First-principles data

formula & symmetry & case & functional & result \\
\hline
CuCoRuTi$_3$ & #139 & under biaxial strain of -1.5% in the (001) plane & PBEsol+DMFT & largest lasting moment of a d shell in the paramagnet 0.440 μB; largest instantaneous moment of a d shell 1.635 μB; mass enhancement of the quasiparticles 1.389 \\
Mg$_2$TeO$_5$ & #15 & - & r2SCAN & highest polar longitudinal frequency 842 cm-1 \\